Computed values

Task: estimate the HSE06 result for V on Zn's site in Ba2ZnSb2 [Ibam].
Answer: (+/0) defect level above the top of the valence band 0.35 eV and (+/0) defect level below the bottom of the conduction band 0.45 eV

Q: What does r2SCAN with HSE06 band edges give for a substitutional Nd impurity at the Cd site in CdO [No. 225] (remark: further charges may be stable; Its formation energy is below zero at every Fermi level, so either the crystal takes up this defect in bulk, or a competing phase that would limit it isn't listed; 4f levels left out)?
A: The (+/0) defect level above the top of the valence band is 0.89 eV and the (+/0) defect level below the bottom of the conduction band is 0.01 eV.

Task: estimate the HSE06 result for an interstitial H atom in Lu$_{6}$O$_{12}$W [No. 148].
Answer: (+/0) defect level above the top of the valence band 3.46 eV, (+/0) defect level below the bottom of the conduction band 0.86 eV, (0/-) defect level above the top of the valence band 3.73 eV and (0/-) defect level below the bottom of the conduction band 0.59 eV

Q: What does HSE06 give for a substitutional Al impurity at the Sn site in chalcopyrite As$_{2}$CdSn?
A: The (0/-) defect level above the top of the valence band is 0.02 eV and the (0/-) defect level below the bottom of the conduction band is 0.26 eV.

Task: estimate the PBE0 result for F on O's site in HfO2 [Pca21].
Answer: (+/-) defect level above the top of the valence band 5.92 eV

Q: What does r²SCAN give for an interstitial Li atom in AlN glass (mean over sites) (remark: the same calculation in HSE06 failed its lab check in oxides; a learned potential made the glass)?
A: The (+/0) defect level above the top of the valence band is 2.34 eV.

Q: What does HSE06 give for F on O's site in SrCrO4 [I41/a]?
A: The (+/0) defect level above the top of the valence band is 1.96 eV and the (+/0) defect level below the bottom of the conduction band is 1.89 eV.

Task: estimate the HSE06 result for an O interstitial next to a substitutional Hf impurity at the In site in bixbyite In$_{2}$O$_{3}$.
Answer: (2+/+) defect level above the top of the valence band 0.30 eV, (2+/+) defect level below the bottom of the conduction band 2.31 eV, (+/-) defect level above the top of the valence band 2.07 eV and (+/-) defect level below the bottom of the conduction band 0.53 eV

Q: What does HSE06 give for interstitial O in ilmenite-type MgSnO3 [R-3]?
A: The (2+/+) defect level above the top of the valence band is 0.34 eV, the (2+/+) defect level below the bottom of the conduction band is 4.17 eV, the (+/0) defect level above the top of the valence band is 1.07 eV, the (+/0) defect level below the bottom of the conduction band is 3.44 eV, the (0/2-) defect level above the top of the valence band is 3.49 eV and the (0/2-) defect level below the bottom of the conduction band is 1.02 eV.

Q: What does r2SCAN+rVV10 with HSE06 band edges give for N on Te's site in Ag2ZnSnTe4 [I-4]?
A: The (0/-) defect level above the top of the valence band is 0.04 eV and the (0/-) defect level below the bottom of the conduction band is 0.84 eV.

Task: estimate the r2SCAN+rVV10 with HSE06 band edges result for N on S's site in WMoSe2S2 [P-6m2].
Answer: (0/-) defect level above the top of the valence band 0.09 eV and (0/-) defect level below the bottom of the conduction band 1.17 eV